Simulation summary

Au13Ga2 (P-1, triclinic) was studied in r²SCAN, where its N(EF) with SOC equals 0.30 per eV per atom.
Within r²SCAN, Mg2Au8Sb (C2/m, monoclinic) is found to have a N(EF) with SOC of 0.30 per eV per atom.
Within r²SCAN, ErPtAs (P63/mmc, hexagonal) is found to have a N(EF) with SOC of 0.22 per eV per atom.
AgSn2As3 (Cc, monoclinic) was studied in r2SCAN+rVV10, where its N(EF) with SOC equals 0.016 per eV per atom.
NbAuAl2 (P4/mmm, tetragonal) was studied in r²SCAN, where its N(EF) with SOC equals 0.33 per eV per atom.
Ta2Ru5ZnB2 (P4/mbm, tetragonal) was studied in r²SCAN, where its N(EF) with SOC equals 0.47 per eV per atom and its cohesive energy with SOC equals 6.44 eV/atom.
Within r²SCAN, LuRe2 (P63/mmc) is found to have a N(EF) with SOC of 0.63 per eV per atom.
Within r2SCAN+rVV10, Ba2SeI (R-3m, rhombohedral) is found to have a N(EF) with SOC of 0.47 per eV per atom.